DFT results

crystal, symmetry, method, result
trigonal NbWMoS6 (niobium tungsten molybdenum sulfide), P3m1, r2SCAN+rVV10, volume of the unit cell (Z = 1) 165.8 Å³
orthorhombic TaMo3S8 (tantalum molybdenum sulfide), Imm2, PBE+D3(BJ), volume of the unit cell 421.6 Å³; number of formula units Z 2
tetragonal intermetallic LaCuAl2Ga, I4mm, MACE-MPA-0 (machine-learned potential), volume of the unit cell 195.6 Å³; number of atoms in the cell 10; volume per atom 19.56 Å³
Fe3Ni2, Immm, DFT (PBE), volume of the unit cell 114.8 Å³; number of atoms in the cell 10